Simulation summary

At the MACE-MPA-0 (machine-learned potential) level, YbPdBi(110) surface (F-43m, #216) (11.7 Å thick film) shows a surface energy of 0.82 J/m².

According to GGA-PBEsol, the (031) surface of Lu7Ni2Te2 (Imm2) (no spin) has a surface energy of 1.11 J/m².

At the r²SCAN level, Mg2SnSiN4(111) surface (I-42m, #121) (remark: may be polar) shows a surface energy of 2.26 J/m².

At the r²SCAN level, the (10-11) surface of TbH3 (P-3c1) (ending in 2 H over H and Tb) shows a surface energy of 1.13 J/m².

At the HSE06 level, VWAsP(100) surface (Pmn2_1, #31) (9.8 Å thick film) (remark: doubtful: it includes the strain energy of another functional's geometry) shows a surface energy of 2.08 J/m².

At the r²SCAN level, LaPt2Zn3(10-11) surface (P6/mmm, #191) (a half-occupied layer of Zn termination above Pt) shows a surface energy of 1.30 J/m².

According to r²SCAN, BeSiAsP(011) surface (I2_12_12_1, #24) has a surface energy of 1.15 J/m².

At the r²SCAN level, Heusler Ru2HfSn(331) surface shows a surface energy of 2.48 J/m².

According to r²SCAN, CuGa5Se8(001) surface (P-42m, #111) (remark: may be polar) has a surface energy of 0.40 J/m².

At the r2SCAN+rVV10 level, La2SnSb2Te2Se(001) surface (P4/nmm, #129) shows a surface energy of 0.28 J/m².

At the LDA level, TiPd2(001) surface (I4/mmm, #139) (17.2 Å thick film) (remark: doubtful: it includes the strain energy of another functional's geometry) shows a surface energy of 2.11 J/m².

At the r2SCAN+rVV10 level, chalcopyrite cadmium tin diphosphide(103) surface shows a surface energy of 0.84 J/m².

At the r²SCAN level, the (110) surface of Mo2NiP (C2/m) (no spin) shows a surface energy of 1.99 J/m².

At the r²SCAN level, LiSrCaMg2AlN4(101) surface (P2_1/m, #11) shows a surface energy of 1.08 J/m².

At the r2SCAN+U level, trirutile ferrous tantalate(110) surface (2 O termination above O) shows a surface energy of 1.12 J/m².

According to r2SCAN+rVV10, Cs3InAs2(110) surface (Ibam, #72) has a surface energy of 0.28 J/m².

At the PET-OMat-S (machine-learned potential) level, MnPt7Si2(100) surface (I4/mmm, #139) (5.9 Å thick film) (remark: not the ground state) shows a surface energy of 1.74 J/m².

According to PET-MAD-S 1.6+D3(BJ) (machine-learned potential), CsKS(100) surface (P4/nmm, #129) (15.1 Å thick film) has a surface energy of 0.37 J/m².

At the r²SCAN level, Rh2CuZn3(110) surface (Cmmm, #65) shows a surface energy of 1.83 J/m².

At the r²SCAN level, the (111) surface of Co3Pb5Ge (C2/m) shows a surface energy of 0.70 J/m².

At the r²SCAN level, LiNi2O4 spinel(100) surface shows a surface energy of 0.88 J/m².

According to r²SCAN, the (111) surface of Rb2KP (F-43m) (remark: may be polar) has a surface energy of 0.27 J/m².

At the r²SCAN level, the (11-20) surface of wurtzite GaN (P63mc) (ending in GaN over GaN) shows a surface energy of 1.96 J/m².

At the r2SCAN+rVV10 level, the (10-12) surface of Rb2Te2 (P-62m) shows a surface energy of 0.31 J/m².

According to r²SCAN, the (110) surface of Sr5Si2N6 (C2/c) (ending in N over Sr) has a surface energy of 0.96 J/m².

According to r²SCAN, Fe3Ni(001) surface (Cmmm, #65) has a surface energy of 2.45 J/m².

At the r²SCAN level, the (101) surface of ZnAu2SiTe4 (I-4) shows a surface energy of 0.18 J/m².

At the vdW-DF3-opt2 level, ZrTaSi(100) surface (P4/nmm, #129) (9.5 Å thick film) (remark: doubtful: it includes the strain energy of another functional's geometry) shows a surface energy of 2.66 J/m².

At the GGA-PBEsol level, Pd5CuGa6(010) surface (Cmmm, #65) (19.5 Å thick film) shows a surface energy of 0.98 J/m².

According to r2SCAN+rVV10, Cs2Nb(O2)F5(111) surface (Fmm2, #42) has a surface energy of 0.13 J/m².

According to r²SCAN, NiPt3B2(001) surface (C2/m, #12) (PtB termination above Ni) has a surface energy of 1.92 J/m².

At the r2SCAN+rVV10 level, AuGaSe2(102) surface (I-42d, #122) (remark: perhaps lowered by a distortion) shows a surface energy of 0.31 J/m².